At the r2SCAN+rVV10 level, the lanthanum iridium iodide LaIrI (P-3m1) shows a net magnetic moment μ of 0.00 μ_B/atom.